According to MACE-MPA-0 (machine-learned potential), Ga$_{3}$O$_{6}$Sc (Cm) has a unit cell volume (Z = 2) of 218.6 Å³ and a volume per atom of 10.93 Å³.

According to r2SCAN+rVV10, CaCuScTe3 (Pnma) has a cell volume V (Z = 4) of 641.0 Å³.

At the DFT-r2SCAN level, Na2SrO2 (P-3m1) shows a cell volume (5 atoms) of 75.19 Å³.

According to DFT-r2SCAN, C$_{2}$Nb$_{7}$ (C2/m) has a volume of the unit cell (Z = 2) of 279.0 Å³.

At the r2SCAN+U level, Y6CoV5O24 (F222) shows a unit cell volume of 1915 Å³, a number of atoms in the cell of 144 and a volume per atom of 13.30 Å³.

According to DFT-PBEsol, AsCuLi$_{2}$S$_{4}$ (I$\bar{4}$2m) has a unit cell volume of 302.3 Å³ and a number of formula units Z of 2.

At the r2SCAN+rVV10 level, HgPoRb$_{2}$ (Fm$\bar{3}$m) shows a volume of the unit cell (Z = 4) of 643.4 Å³ and a volume per atom of 40.21 Å³.

According to r2SCAN+rVV10, FSbSeSr (P4/nmm) has a volume of the conventional unit cell of 190.6 Å³ and a number of atoms in the cell of 8.

At the DFT-PBEsol level, Cd$_{8}$SeTe$_{7}$ (R3m) shows a unit cell volume (hexagonal axes, 48 atoms) of 1605 Å³.

At the DFT-r2SCAN level, Al$_{2}$Co$_{3}$W (P4/mmm) shows a volume of the conventional unit cell (6 atoms) of 70.37 Å³.

At the rev-vdW-DF2 level, Pd$_{2}$Pt (Cmcm) shows a cell volume (Z = 4) of 182.2 Å³ and a volume per atom of 15.18 Å³.

At the DFT-r2SCAN level, Hf$_{3}$O$_{10}$Sr$_{4}$ (I4/mmm) shows a conventional cell volume (34 atoms) of 488.9 Å³ and a volume per atom of 14.38 Å³.